According to SevenNet-l3i5 (machine-learned potential), Na$_2$SnZrSe$_4$ in P2/m, #10 has a cell volume (8 atoms) of 207.3 Å³.
At the DFT (PBEsol) level, Zr$_2$Ti$_3$Nb in P$\bar{6}$m2, #187 shows a cell volume (6 atoms) of 110.8 Å³.
According to r2SCAN meta-GGA, GeNb$_4$Se$_8$ in P6$_3$/mmc, #194 has a cell volume of 594.4 Å³ and a number of atoms in the cell of 26.
At the MACE-MPA-0 (machine-learned potential) level, diindium pentatelluride in I4/m, #87 shows a cell volume of 515.2 Å³, a number of formula units Z of 2 and a volume per atom of 36.80 Å³.